DFT results

r2SCAN run on hexagonal Mn₂AlC (P6₃/mmc, No. 194), (0001) surface, top layer Mn, then C finished: work function = 4.7 eV
r2SCAN run on C1b MnNiSb, (111) surface, top layer Mn, then Ni finished: work function = 3.7 eV
r2SCAN run on V2Mn5Co2Ga3 (Immm), (101) surface finished: work function = 3.8 eV
r2SCAN+rVV10 run on monoclinic Nb₇Se₁₂ (C2/m, No. 12), (001) surface, top layer 3 Se, then 3 Nb, 3 Se and Nb finished: work function = 5.7 eV
r2SCAN run on tetragonal MnCoAl₂ (P4/mmm, No. 123), (110) surface, top layer half a plane of Al, then MnCo finished: work function = 4.1 eV
r2SCAN run on Ta4CoBe (I422), (111) surface, no spin finished: work function = 4.2 eV
LDA run on hexagonal ordered U₂W₀.₅Mo₀.₅ (P6/mmm, No. 191), (10-12) surface finished: work function = 4.1 eV
r2SCAN run on orthorhombic LaFe₂Al₈ (Pbam, No. 55), (100) surface, top layer Al, then 2 Al finished: work function = 3.8 eV